MgSnF6 in R-3, n-type carriers by r²SCAN with spin–orbit coupling → highest power factor over relaxation time (300 K) 3.4 ×10¹⁰ W/(m K² s), highest power factor over relaxation time (600 K) 9.3 ×10¹⁰ W/(m K² s), highest power factor over relaxation time (900 K) 16 ×10¹⁰ W/(m K² s)
HgBeTe2 in Cm, n-type carriers by r²SCAN with spin–orbit coupling (remark: The undoped crystal's own electrons and holes change the coefficient by 10 μV/K or more up to 10¹⁸ per cm³ at 900 K, and the second set's often at heavier doping and lower temperature too. Those values hang on the gap, and on giving electrons and holes the same relaxation time. r2SCAN usually makes a gap too narrow. HSE06 gives these bands a gap of 1.37 eV) → highest power factor over relaxation time (300 K) 14 ×10¹⁰ W/(m K² s), highest power factor over relaxation time (600 K) 41 ×10¹⁰ W/(m K² s), highest power factor over relaxation time (900 K) 67 ×10¹⁰ W/(m K² s)
In3VO7 in Cmcm, n-type carriers by r²SCAN with spin–orbit coupling → highest power factor over relaxation time (300 K) 12 ×10¹⁰ W/(m K² s), highest power factor over relaxation time (600 K) 28 ×10¹⁰ W/(m K² s), highest power factor over relaxation time (900 K) 44 ×10¹⁰ W/(m K² s)
Cd3TeO6 in R-3, hole carriers by HSE06 with spin–orbit coupling → highest power factor over relaxation time (300 K) 22 ×10¹⁰ W/(m K² s), highest power factor over relaxation time (600 K) 29 ×10¹⁰ W/(m K² s), highest power factor over relaxation time (900 K) 31 ×10¹⁰ W/(m K² s)
Y4Hf3O12 in P-1, n-type carriers by HSE06 with spin–orbit coupling → highest power factor over relaxation time (300 K) 4.8 ×10¹⁰ W/(m K² s), highest power factor over relaxation time (600 K) 8.8 ×10¹⁰ W/(m K² s), highest power factor over relaxation time (900 K) 11 ×10¹⁰ W/(m K² s)
KMgBO3 in P2_13, n-type carriers by HSE06 with spin–orbit coupling → highest power factor over relaxation time (300 K) 3.0 ×10¹⁰ W/(m K² s), highest power factor over relaxation time (600 K) 8.5 ×10¹⁰ W/(m K² s), highest power factor over relaxation time (900 K) 15 ×10¹⁰ W/(m K² s)
y-Y2Si2O7, hole carriers by HSE06 with spin–orbit coupling (remark: The holes are so heavy that they may hop rather than move in bands, which the calculation assumes) → highest power factor over relaxation time (300 K) 9.7 ×10¹⁰ W/(m K² s), highest power factor over relaxation time (600 K) 14 ×10¹⁰ W/(m K² s), highest power factor over relaxation time (900 K) 16 ×10¹⁰ W/(m K² s)
AgScTe2 in P-3m1, hole carriers by HSE06 with spin–orbit coupling → highest power factor over relaxation time (300 K) 7.3 ×10¹⁰ W/(m K² s), highest power factor over relaxation time (600 K) 24 ×10¹⁰ W/(m K² s), highest power factor over relaxation time (900 K) 47 ×10¹⁰ W/(m K² s)
antiperovskite Sr3SnO in Pm-3m, hole carriers by r²SCAN with spin–orbit coupling (remark: The undoped crystal's own electrons and holes change the coefficient by 10 μV/K or more up to 10¹⁹ per cm³ at 300 K, up to 10¹⁹ at 600 K and up to 10²⁰ at 900 K, and the second set's often at heavier doping and lower temperature too. Those values hang on the gap, and on giving electrons and holes the same relaxation time. r2SCAN usually makes a gap too narrow. HSE06 gives these bands no gap) → highest power factor over relaxation time (300 K) 2.7 ×10¹⁰ W/(m K² s), highest power factor over relaxation time (600 K) 11 ×10¹⁰ W/(m K² s), highest power factor over relaxation time (900 K) 22 ×10¹⁰ W/(m K² s)
BiRhTeO6 in P-31c, hole carriers by HSE06 with spin–orbit coupling → highest power factor over relaxation time (300 K) 13 ×10¹⁰ W/(m K² s), highest power factor over relaxation time (600 K) 22 ×10¹⁰ W/(m K² s), highest power factor over relaxation time (900 K) 26 ×10¹⁰ W/(m K² s)
SrGeF6 in Fm-3m, n-type carriers by r²SCAN with spin–orbit coupling → highest power factor over relaxation time (300 K) 3.3 ×10¹⁰ W/(m K² s), highest power factor over relaxation time (600 K) 9.1 ×10¹⁰ W/(m K² s), highest power factor over relaxation time (900 K) 16 ×10¹⁰ W/(m K² s)
GaAlSbAs in R3m, hole carriers by r²SCAN with spin–orbit coupling (remark: The undoped crystal's own electrons and holes change the coefficient by 10 μV/K or more up to 10¹⁹ per cm³ at 300 K, up to 10¹⁹ at 600 K and up to 10²⁰ at 900 K, and the second set's often at heavier doping and lower temperature too. Those values, of which some even have their sign reversed, hang on the gap, and on giving electrons and holes the same relaxation time. r2SCAN usually makes a gap too narrow. HSE06 gives these bands a gap of 0.04 eV) → highest power factor over relaxation time (with a coefficient of at least 100 microvolt per K, 300 K) 3.3 ×10¹⁰ W/(m K² s), highest power factor over relaxation time (with a coefficient of at least 100 microvolt per K, 600 K) 12 ×10¹⁰ W/(m K² s), highest power factor over relaxation time (with a coefficient of at least 100 microvolt per K, 900 K) 28 ×10¹⁰ W/(m K² s)
BaSbO2Cl in Cmcm, n-type carriers by r²SCAN with spin–orbit coupling → highest power factor over relaxation time (300 K) 9.8 ×10¹⁰ W/(m K² s), highest power factor over relaxation time (600 K) 20 ×10¹⁰ W/(m K² s), highest power factor over relaxation time (900 K) 29 ×10¹⁰ W/(m K² s)
In3AlSb4 in P-43m, hole carriers by HSE06 with spin–orbit coupling → highest power factor over relaxation time (with a coefficient of at least 100 microvolt per K, 600 K) 14 ×10¹⁰ W/(m K² s), highest power factor over relaxation time (with a coefficient of at least 100 microvolt per K, 900 K) 30 ×10¹⁰ W/(m K² s)
BiIn3S6 in P2_1/m, n-type carriers by HSE06 with spin–orbit coupling → highest power factor over relaxation time (300 K) 6.7 ×10¹⁰ W/(m K² s), highest power factor over relaxation time (600 K) 9.8 ×10¹⁰ W/(m K² s), highest power factor over relaxation time (900 K) 12 ×10¹⁰ W/(m K² s)
BaSrYNbO6 in P-1, holes by HSE06 with spin–orbit coupling → highest power factor over relaxation time (300 K) 24 ×10¹⁰ W/(m K² s), highest power factor over relaxation time (600 K) 31 ×10¹⁰ W/(m K² s), highest power factor over relaxation time (900 K) 34 ×10¹⁰ W/(m K² s)